We ran r²SCAN on TiPtSi [F-43m] and found that its volume of the conventional unit cell (Z = 4) is 202.3 Å³.
We ran r²SCAN on Li2Sc2USe6 [No. 12] and found that its cell volume (22 atoms) is 523.4 Å³.
We ran r2SCAN+U on Mn3WO6 [R3] and found that its cell volume V (hexagonal axes) is 345.6 Å³ and its number of formula units Z is 3.
We ran r2SCAN+SOC on KCaIrH$_{6}$ [F-43m] and found that its volume of the conventional unit cell is 426.7 Å³ and its number of atoms in the cell is 36.
When GaAlB$_{2}$P$_{4}$ [Pmm2] is calculated with GGA-PBE, the volume of the unit cell is 131.7 Å³ and the number of formula units Z is 1.
When MnO [Cmc2$_{1}$] is calculated with LDA+U, the conventional cell volume is 101.7 Å³ and the number of formula units Z is 4.
We ran AM05 on CaNiSi2 [P63/mmc] and found that its unit cell volume is 134.5 Å³ and its number of atoms in the cell is 8.
When ordered Ta$_{0.5}$Nb$_{0.5}$C [P-6m2] is calculated with PW91, the cell volume is 46.52 Å³, the number of atoms in the cell is 4 and the volume per atom is 11.63 Å³.
When Ti$_{2}$ZnSn [Pmmm] is calculated with GGA-PBEsol, the unit-cell volume (4 atoms) is 66.82 Å³.
We ran GGA-PBEsol on Rh$_{3}$Zn$_{2}$In [P4/mmm] and found that its unit cell volume (Z = 1) is 84.86 Å³ and its volume per atom is 14.14 Å³.
We ran r²SCAN on Co$_{2}$P$_{2}$O$_{7}$ [C2/m] and found that its unit cell volume is 237.2 Å³, its number of formula units Z is 2 and its volume per atom is 10.78 Å³.
We ran SevenNet-l3i5 (machine-learned potential) on RuSn$_{2}$ [I4/mcm] and found that its cell volume V (Z = 4) is 240.9 Å³.
When Zr$_{8}$Rh$_{3}$Ag [P4/mmm] is calculated with r²SCAN, the unit cell volume (Z = 1) is 237.7 Å³.
We ran r²SCAN on Er$_{2}$Mn$_{3}$Rh$_{4}$B$_{6}$ [R-3m] and found that its cell volume (hexagonal axes, Z = 3) is 549.9 Å³.
When FeNi$_{3}$Ag [Cmcm] is calculated with PET-OMat-S (machine-learned potential), the unit cell volume (Z = 4) is 246.6 Å³.
When ZrAgZnIn [Cmm2] is calculated with GGA-PBEsol, the conventional cell volume is 146.2 Å³ and the number of atoms in the cell is 8.